DFT results

formula & symmetry & functional & result \\
\hline
monoclinic Zn$_3$GaAlN$_4$ & Cc & PBEsol & volume of the conventional unit cell (36 atoms) 509.3 Å³; volume per atom 14.15 Å³ \\
orthorhombic Al$_4$PAs$_2$Sb & Amm2 & PBEsol & unit cell volume 760.4 Å³; number of atoms in the cell 32 \\
tetragonal Yb$_3$SbI$_2$Br & P4/mmm & r²SCAN+rVV10 & cell volume (7 atoms) 233.4 Å³; volume per atom 33.34 Å³ \\
tetragonal tantalum(III) nitride & I4$_1$md & MACE-MPA-0 (machine-learned potential) & volume of the conventional unit cell (8 atoms) 87.03 Å³ \\
tetragonal magnesium metaniobate & P-42$_1$m & PBEsol & unit cell volume (18 atoms) 206.6 Å³ \\
Cd2CuZnO4 & P-42m & HSEsol & volume of the conventional unit cell 102.3 Å³; number of formula units Z 1 \\
monoclinic Hg$_4$O$_2$TeS & Cm & HSE06 & unit-cell volume 364.5 Å³; number of formula units Z 2 \\
AsSAt & P21/m & r²SCAN & unit cell volume 196.0 Å³; number of formula units Z 2 \\
rhombohedral Ga$_3$Al$_4$P$_6$As & R3m & MACE-MPA-0 (machine-learned potential) & volume of the unit cell (hexagonal axes) 888.4 Å³; number of atoms in the cell 42; volume per atom 21.15 Å³ \\
tetragonal Ru$_2$GeTi & P4/mmm & r²SCAN & unit cell volume (Z = 1) 55.84 Å³; volume per atom 13.96 Å³ \\
tetragonal CeY$_2$In$_3$ & P4/mmm & PBEsol & volume of the conventional unit cell (Z = 1) 153.5 Å³ \\
triclinic Co$_4$As$_2$P$_2$SeS$_3$ & P1 & PBE0-1/3 & volume of the conventional unit cell 167.6 Å³; number of formula units Z 1 \\
trigonal Pt$_2$NiCuAl$_6$ & P3m1 & r²SCAN & conventional cell volume (Z = 1) 150.9 Å³; volume per atom 15.09 Å³ \\
MoZnAl2 & I4/mmm & BEEF-vdW & cell volume (8 atoms) 120.2 Å³; volume per atom 15.02 Å³ \\
orthorhombic RbKCuP & Pbcm & r²SCAN+rVV10 & cell volume V 430.9 Å³; number of formula units Z 4 \\
hexagonal TaVN$_2$ & P-6m2 & PET-MAD-S 1.6 (machine-learned potential) & unit cell volume 39.03 Å³; number of atoms in the cell 4 \\
monoclinic Ti$_3$Se$_4$ & C2/m & PBEsol & cell volume 262.3 Å³; number of formula units Z 2 \\
cubic RbBaAs & F-43m & r²SCAN & unit cell volume 503.5 Å³; number of formula units Z 4; volume per atom 41.96 Å³ \\
trigonal PNO & P3$_2$ & r²SCAN & cell volume V 100.1 Å³; number of atoms in the cell 9 \\
orthorhombic HfMoO$_5$ & Pnma & r²SCAN & conventional cell volume (28 atoms) 436.2 Å³ \\
tetragonal Rb$_2$Na$_2$STe & P4mm & PBEsol+D3(BJ) & conventional cell volume 178.2 Å³; number of formula units Z 1 \\
orthorhombic RhPtO$_4$ & Cmmm & vdW-DF & conventional cell volume (Z = 2) 136.3 Å³ \\
hexagonal Sc$_2$HfB$_6$ & P6/mmm & r²SCAN & unit cell volume (9 atoms) 89.77 Å³ \\
sillenite-type Bi$_{12}$AlO$_{20}$ & - & r²SCAN & volume of the unit cell (Z = 2) 1032 Å³ \\